Computed values

DFT-LDA run on Zr₂S₂SeTe (P3m1, trigonal) finished: enthalpy of formation = -1.39 eV per atom